Calculated properties

compound & symmetry & functional & result \\
\hline
Cs2Ag2Cu2TaVTe8 & No. 4 & r²SCAN+rVV10 & cell volume 1050 Å³; number of atoms in the cell 32 \\
Pd6In3Tl2Ga & No. 65 & r²SCAN+SOC & cell volume 421.6 Å³; number of formula units Z 2 \\
La6As2SbP3 & No. 12 & MACE-MPA-0 (machine-learned potential) & cell volume (24 atoms) 708.9 Å³ \\
KZrS2 & No. 166 & r²SCAN & cell volume (hexagonal axes, Z = 3) 269.8 Å³ \\